Simulation summary

LDA run on ZrNi3Be2 (Cmmm), (041)-oriented surface, ISPIN = 1 finished: WF = 4.4 eV
r²SCAN run on U3TiGe5 (P63/mcm), (11-22) surface finished: WF = 3.9 eV
r²SCAN run on C15 GdFe2, (110)-oriented surface, terminated by Fe over GdFe finished: WF = 3.8 eV
vdW-DF2 run on Ta8Zn (I4/mmm), (100)-oriented surface, film thickness 9.6 Å finished: WF = 4.3 eV